AlRh5 in P4/mmm, tetragonal was studied in DFT-LDA, where its calculated band gap equals 0.00 eV.